Simulation summary

compound, symmetry, theory, result
SnSe2 (tin diselenide), "R-3m, No. 166", SCAN+rVV10, volume of the unit cell (hexagonal axes) 240.9 Å³; number of atoms in the cell 9
Al2GaBP4, "P3m1, No. 156", r²SCAN-L, unit-cell volume 145.6 Å³; number of atoms in the cell 8
Sc16O15, R-3m, r²SCAN+rVV10, volume of the conventional unit cell (hexagonal axes) 1049 Å³; number of formula units Z 3
NbAsO5, P4/n, r2SCAN, cell volume 176.2 Å³; number of atoms in the cell 14
AuNaTe2, "P4/mbm, No. 127", r²SCAN+rVV10, unit cell volume (8 atoms) 235.5 Å³; volume per atom 29.44 Å³
Ti3Zr3GeSi2, "P-62m, No. 189", PET-OMAD-S (machine-learned potential), cell volume V 156.5 Å³; number of formula units Z 1; volume per atom 17.39 Å³
Pd3Y3Sb4, "I-43d, No. 220", r²SCAN+rVV10, cell volume V 924.4 Å³; number of atoms in the cell 40
GeTe (germanium telluride), "P-6m2, No. 187", PBE, unit cell volume (2 atoms) 54.82 Å³